compound  space group  functional  result
orthorhombic K2 Pd1 Se2  Immm  r2SCAN+rVV10  cell volume V (10 atoms) 264.6 Å³
tetragonal Mo6 Ta1  I4/mmm  hybrid DFT (HSE06)  unit cell volume 220.4 Å³; number of atoms in the cell 14